* MnGe2O6 [Pnnm]: HSE06 hybrid DFT heat of formation -1.67 eV atom⁻¹
* C4 Hf3 Mg1 [Pm-3m]: SCAN heat of formation -0.49 eV atom⁻¹
* Ga2 Ir1 O6 [Pnnm]: r2SCAN meta-GGA heat of formation -1.36 eV atom⁻¹
* Fe6NO [R-3]: r2SCAN meta-GGA heat of formation -0.17 eV atom⁻¹